First-principles data

Ag2Li6Sn (space group R-3m, #166) was studied in r2SCAN+rVV10, where its unit cell volume (hexagonal axes, 27 atoms) equals 442.8 Å³.

Within PET-MAD-S 1.6 (machine-learned potential), InGaAsP (space group Pmn21) is found to have a unit cell volume of 193.8 Å³, a number of formula units Z of 2 and a volume per atom of 24.23 Å³.

Within PBEsol, As2Mn3 (space group C2/m, #12) is found to have a unit cell volume of 266.0 Å³ and a number of formula units Z of 4.

LaCoAuGa2 (space group P4/nmm) was studied in r²SCAN, where its unit cell volume equals 189.3 Å³, its number of atoms in the cell equals 10 and its volume per atom equals 18.93 Å³.

BrScSe (space group Pmmn, #59) was studied in r2SCAN+rVV10, where its unit cell volume equals 160.0 Å³ and its number of formula units Z equals 2.

PbS5Sn4 (space group C2/m, #12) was studied in r²SCAN, where its unit cell volume equals 498.8 Å³ and its number of atoms in the cell equals 20.

F12IrSbXe (space group Cc, #9) was studied in r2SCAN+rVV10, where its unit cell volume (60 atoms) equals 926.4 Å³.

Within r²SCAN, P3ScZn3 (space group P63/mmc, #194) is found to have a unit cell volume of 255.9 Å³ and a number of formula units Z of 2.